Computed values

r2SCAN predicts that cubic Ba2YReO6 (Fm-3m) has a ⟨μ_spin(Re)⟩ including induced moments of 1.98 μ_B. r²SCAN+U gives tetragonal FeClF (P42/mmc) a ⟨μ_spin(Fe)⟩ including induced moments of 4 μ_B. r2SCAN gives tetragonal CaScAs (P4/nmm) (remark: With all its spins parallel, the crystal lies 9.7 meV per spin above this order in r2SCAN, which is far more than in the model. So its spins don't follow the model, and none of these values can be relied on) a ⟨μ_spin(Sc)⟩ including induced moments of 0.51 μ_B. r²SCAN+U predicts that triclinic KMn(PO4)2 (P-1) has a ⟨μ_spin(Mn)⟩ including induced moments of 2 μ_B. r²SCAN+U predicts that cubic YFeF6 (Fm-3m) has a ⟨μ_spin(Fe)⟩ including induced moments of 5 μ_B. r²SCAN+U gives orthorhombic Ba4Mn2O7 (Cmce) a ⟨μ_spin(Mn)⟩ including induced moments of 4 μ_B. r²SCAN+U gives orthorhombic EuGa2Se4 (Cccm) a ⟨μ_spin(Eu)⟩ including induced moments of 6.98 μ_B. r²SCAN+U predicts that tetragonal MnSn2O6 (P42/mnm) has a ⟨μ_spin(Mn)⟩ including induced moments of 3 μ_B. r²SCAN+U gives elpasolite Rb2NaCrF6 a ⟨μ_spin(Cr)⟩ including induced moments of 3 μ_B. r²SCAN+U predicts that monoclinic Ca2SnVO6 (P21/c) has a ⟨μ_spin(V)⟩ including induced moments of 1 μ_B. r²SCAN+U predicts that tetragonal EuPtGe3 (I4mm) has a ⟨μ_spin(Eu)⟩ including induced moments of 6.99 μ_B. r²SCAN+rVV10 gives monoclinic C10H12MnN2O6 (C2/c) a ⟨μ_spin(Mn)⟩ including induced moments of 5 μ_B. r²SCAN+U gives monoclinic CrWO4 (Pc) a ⟨μ_spin(Cr)⟩ including induced moments of 3 μ_B and a ⟨μ_spin(W)⟩ including induced moments of 1 μ_B. r2SCAN gives orthorhombic NiAuF (Cmc21) a ⟨μ_spin(Ni)⟩ including induced moments of 1.52 μ_B. r²SCAN+U gives CaNi2O4 (P-1) a ⟨μ_spin(Ni)⟩ including induced moments of 1 μ_B. r²SCAN+U predicts that trigonal MgMnF6 (P-31c) has a ⟨μ_spin(Mn)⟩ including induced moments of 3 μ_B. r2SCAN predicts that rhombohedral W2Cr3Si (R-3m) has a ⟨μ_spin(Cr)⟩ including induced moments of 0.49 μ_B. r2SCAN gives tetragonal RuIrO4 (I41md) a ⟨μ_spin(Ru)⟩ including induced moments of 0.57 μ_B. r2SCAN gives Na2AgPtO4 (P2/m) a ⟨μ_spin(Ag)⟩ including induced moments of 1 μ_B. r2SCAN gives orthorhombic LaGdO3 (Pnma) a ⟨μ_spin(Gd)⟩ including induced moments of 7 μ_B. r²SCAN+U predicts that LaTiO3 (R-3c) has a ⟨μ_spin(Ti)⟩ including induced moments of 1 μ_B. r²SCAN+U predicts that orthorhombic Eu2Rh5B4 (Fmmm) has a ⟨μ_spin(Eu)⟩ including induced moments of 6.9 μ_B. r2SCAN predicts that monoclinic La3Fe2Al3 (C2/m) has a ⟨μ_spin(Fe)⟩ including induced moments of 1.83 μ_B. r2SCAN predicts that monoclinic NaAg2OsBr8 (P2/m) has a ⟨μ_spin(Os)⟩ including induced moments of 2.52 μ_B.